- ordered FeSe<sub>1.5</sub>S<sub>0.5</sub> in Pm, start: r²SCAN: G0W0 from r2SCAN min. E<sub>g</sub>^dir (G0W0, r2SCAN start) 1.16 eV, E<sub>g</sub>,dir − E<sub>g</sub> (G0W0 on r2SCAN) 0.30 eV